Calculated properties

| Compound | Space group | Method | Total magnetic moment [μB per formula unit] |
|---|---|---|---|
| NaLi3U2Se6 | C2/m, No. 12 | r2SCAN | 4.00 |